Si2 Y1 (space group P6/mmm) by r2SCAN-L -> density of states within about 0.2 eV of the Fermi level 0.602 states/eV per atom, mean Fermi velocity 6.844 10⁵ m/s
Pd3Pb (space group Pm-3m) by DFT (PBEsol) -> density of states within about 0.2 eV of the Fermi level 0.330 states/eV per atom, mean Fermi velocity 2.101 10⁵ m/s
half-Heusler MgCuSb by PBEsol+D3(BJ) -> density of states within about 0.2 eV of the Fermi level 0.132 states/eV per atom
ε-TaN (space group P-62m) by AM05 -> density of states within about 0.2 eV of the Fermi level 0.097 states/eV per atom
F1 O2 Pt1 (space group C2221) by DFT (PBEsol) -> density of states within about 0.2 eV of the Fermi level 0.725 states/eV per atom, shear modulus (Hill average) 12.74 GPa, Young's modulus (Hill average) 31.10 GPa, Poisson's ratio (Hill average) 0.221, longitudinal speed of sound in a polycrystal 2.178 km/s, transverse speed of sound in a polycrystal 1.304 km/s
Pt3 Sb4 Sr2 Zr1 (space group P-4m2), (001) plane strained biaxially by -1.2% by hybrid DFT (HSE06) -> density of states within about 0.2 eV of the Fermi level 0.380 states/eV per atom
D019 Fe3Ge (10-10) surface (space group P63/mmc), 8.8 Å slab by DFT (PBEsol) -> density of states within about 0.2 eV of the Fermi level 0.837 states/eV per atom, spin polarisation near the Fermi level 10.80 %, largest spin moment on one atom 2.364 μB
Ag1 Cu1 Ir8 (space group P4/m) by hybrid DFT (HSE06) -> density of states within about 0.2 eV of the Fermi level 0.648 states/eV per atom
V3Te2 (space group I4/mmm) by r2SCAN+rVV10 -> density of states within about 0.2 eV of the Fermi level 0.732 states/eV per atom
Al1 Cu1 Ta2 (space group I4/mmm) by AM05 -> density of states within about 0.2 eV of the Fermi level 0.451 states/eV per atom, mean Fermi velocity 5.312 10⁵ m/s
Ba1 Si1 (010) surface (space group Pnma), 4.1 Å slab by DFT (PBEsol) -> density of states within about 0.2 eV of the Fermi level 0.985 states/eV per atom
Au4 Hf2 Pd3 (space group C2/m), +0.8% axial strain in the [010] direction by DFT (PBEsol) -> density of states within about 0.2 eV of the Fermi level 0.321 states/eV per atom, energy relative to the unstrained cell 0.407 meV/atom, uniaxial stress, positive in tension 0.901 GPa